Compound, Space group, Method, Result
Rb24Pb7AsF48, P1, r2SCAN, unit cell volume (Z = 1) 1607 Å³
Sr₂AlO₄, #139, r2SCAN, unit cell volume (Z = 2) 180.0 Å³
FePd, #166, EAM (force field), unit cell volume (hexagonal axes) 79.68 Å³; number of atoms in the cell 6; volume per atom 13.28 Å³
CdTiO₃, #14, r2SCAN, unit cell volume (Z = 4) 230.2 Å³; volume per atom 11.51 Å³
Cd₂HgZnSe₄, #156, r2SCAN, unit cell volume (8 atoms) 219.4 Å³
Mg₂Cd₃SeTe₄, #160, PET-OMAD-S+D3(BJ) (machine-learned potential), unit cell volume (hexagonal axes) 939.7 Å³; number of formula units Z 3
V₄CN, #12, PET-OMat-S (machine-learned potential), unit cell volume (Z = 2) 129.0 Å³
CsInTe₂, #15, AM05, unit cell volume 2826 Å³; number of formula units Z 16
Sn₂ZrTiO₆, #25, MACE-MPA-0+D3(BJ) (machine-learned potential), unit cell volume 141.9 Å³; number of formula units Z 1
SrNiC, #12, r2SCAN, unit cell volume (12 atoms) 204.0 Å³; volume per atom 17.00 Å³
ThSiTe, #139, SevenNet-0 (machine-learned potential), unit cell volume 321.1 Å³; number of atoms in the cell 12
Ba₄SiGeS₄Se₄, #6, MACE-MPA-0 (machine-learned potential), unit cell volume 426.9 Å³; number of formula units Z 1; volume per atom 30.49 Å³
Hf₂TaNbGe₂, #71, SevenNet-l3i5 (machine-learned potential), unit cell volume 219.6 Å³; number of atoms in the cell 12
BaGa₂SiSe₆, #1, r2SCAN+rVV10, unit cell volume 261.9 Å³; number of atoms in the cell 10
LaAuOS, #67, r2SCAN, unit cell volume (Z = 4) 312.6 Å³
L10 NiFe, #123, EAM (force field), unit cell volume (2 atoms) 22.67 Å³
Cu₁₅B₁₆HSe₃₁S, #1, r2SCANh, unit cell volume (Z = 1) 1069 Å³
Hf7SiO16, P1, HSE06, unit cell volume 539.5 Å³; number of atoms in the cell 48
Si₃Al₅, #65, PET-OMAD-S (machine-learned potential), unit cell volume (16 atoms) 242.9 Å³; volume per atom 15.18 Å³
Ti₄In₂CO, #164, r2SCAN+rVV10, unit cell volume 116.3 Å³; number of formula units Z 1; volume per atom 14.54 Å³
Ti₇Nb, #229, PET-MAD-S 1.6 (machine-learned potential), unit cell volume (Z = 2) 278.6 Å³
CuIn₃Sb₂S₂, #115, r2SCAN, unit cell volume 221.4 Å³; number of atoms in the cell 8
wurtzite InN, P63mc, r2SCAN, unit cell volume (4 atoms) 62.37 Å³
AgAu₅S₂F₄, #12, PBEsol, unit cell volume 403.0 Å³; number of formula units Z 2
SbSI, #62, PET-OMAD-S+D3(BJ) (machine-learned potential), unit cell volume 315.7 Å³; number of atoms in the cell 12
BaMn₂Sb₂, #139, B3LYP, unit cell volume 302.7 Å³; number of atoms in the cell 10
BP, P63/mmc, LDA, unit cell volume 68.96 Å³; number of formula units Z 2; volume per atom 17.24 Å³
K₂Mg(CO₃)₂, #166, r2SCAN, "unit cell volume (hexagonal axes, 33 atoms) 395.3 Å³; volume per atom 11.98 Å³"
B2 RuGa, -, revTPSS, unit cell volume (Z = 1) 26.72 Å³
Zr2I5Br, Amm2, vdW-DF3-opt2, unit cell volume 585.9 Å³; number of atoms in the cell 16
RbClO₄, #141, PBE, unit cell volume (24 atoms) 429.6 Å³
Cs₃TeO₃F₃, #146, r2SCAN, "unit cell volume (hexagonal axes, Z = 3) 648.8 Å³"